First-principles data

According to r²SCAN, PtCuAu3 (C2/c, No. 15) has an interband contribution to ε2 at 0.5 eV of 59, an interband contribution to ε2 at 0.75 eV of 27, an interband contribution to ε2 at 1 eV of 15, an interband contribution to ε2 at 1.25 eV of 17, an interband contribution to ε2 at 1.5 eV of 17 and an interband contribution to ε2 at 2 eV of 14.
At the r²SCAN level, ordered Rb0.5Na0.5N2 (I4_1/amd, No. 141) shows an interband contribution to ε2 at 3 eV of 0.00 and an interband contribution to ε2 at 5 eV of 0.39.
At the r²SCAN level, Y2B5 (C2/c, No. 15) shows an interband contribution to ε2 at 3 eV of 9.4 and an interband contribution to ε2 at 5 eV of 7.2.
At the r²SCAN level, Y3Ni2Si2 (Immm, No. 71) shows an interband contribution to ε2 at 3 eV of 8.0 and an interband contribution to ε2 at 5 eV of 7.7.